First-principles data

HfP2S7 (C2, #5) by r2SCAN+rVV10 -> unit cell volume 524.8 Å³, number of formula units Z 2
AlPtLa (Pnma, #62) by r²SCAN -> unit-cell volume 261.2 Å³, number of formula units Z 4, volume per atom 21.77 Å³
Ir3MnCs12F28 (Immm, #71) by r²SCAN -> volume of the conventional unit cell (Z = 2) 1792 Å³
SrGe2O5 (P-1, #2) by HSE -> unit cell volume 192.3 Å³, number of atoms in the cell 16
Tl3Co2Mn (P4/mmm, #123) by r²SCAN -> cell volume V 109.1 Å³, number of formula units Z 1
Al2ZnHf (Cmmm, #65) by r²SCAN -> cell volume V (Z = 2) 130.7 Å³
GaIn3Te10 (Cm, #8) by r2SCAN+D3(BJ) -> conventional cell volume 964.5 Å³, number of formula units Z 2, volume per atom 34.45 Å³
AgTiHf2 (P4/mmm, #123) by r2SCAN-L -> unit-cell volume (Z = 1) 78.45 Å³